Computed values

r²SCAN predicts that Co₈Mn₃Si₅ (Pm3̄m) has a magnetic moment per atom of 1.1 μ_B/atom.
r²SCAN predicts that FeRh4Zn3 (Pmmm) has a magnetic moment per atom of 0.0 μ_B/atom.